{"compound": "rubidium lead cadmium selenide Rb2PbCd2Se4", "space_group": "C2/m", "method": "r²SCAN+rVV10", "first-neighbor distance r(Cd–Se) [angstrom]": 2.58, "first-neighbor distance r(Pb–Se) [angstrom]": 3.08, "first-neighbor distance r(Rb–Se) [angstrom]": 3.50}
{"compound": "terbium nickel antimonide TbNiSb2", "space_group": "P4/nmm", "method": "r2SCAN", "first-neighbor distance r(Ni–Sb) [angstrom]": 2.53, "dNN(Sb–Sb) [angstrom]": 3.07, "first-neighbor distance r(Tb–Ni) [angstrom]": 3.13}
{"compound": "SrMg2Ag9 intermetallic", "space_group": "R-3m", "method": "r2SCAN", "dNN(Ag–Ag) [angstrom]": 2.72, "first-neighbor distance r(Mg–Ag) [angstrom]": 3.12, "first-neighbor distance r(Sr–Ag) [angstrom]": 3.23}
{"compound": "SrMg8Al4 intermetallic", "space_group": "I4/mmm", "method": "r2SCAN", "dNN(Al–Al) [angstrom]": 2.85, "first-neighbor distance r(Mg–Al) [angstrom]": 2.90, "dNN(Mg–Mg) [angstrom]": 2.95, "first-neighbor distance r(Sr–Mg) [angstrom]": 3.53}
{"compound": "titanium tin selenide TiSnSe3", "space_group": "Pnma", "method": "r²SCAN+rVV10", "first-neighbor distance r(Ti–Se) [angstrom]": 2.55, "first-neighbor distance r(Sn–Se) [angstrom]": 2.70}
{"compound": "cobalt nickel zinc nitride Co2NiZnN", "space_group": "P4/mmm", "method": "r2SCAN", "first-neighbor distance r(Co–N) [angstrom]": 1.86, "first-neighbor distance r(Ni–N) [angstrom]": 1.87, "first-neighbor distance r(Ni–Zn) [angstrom]": 2.64}
{"compound": "magnesium gallium sulfide", "space_group": "I-42m", "method": "r2SCAN", "first-neighbor distance r(Ga–S) [angstrom]": 2.29, "first-neighbor distance r(Mg–S) [angstrom]": 2.44}
{"compound": "copper germanide Cu4Ge", "space_group": "I4/m", "method": "r2SCAN", "first-neighbor distance r(Cu–Ge) [angstrom]": 2.52}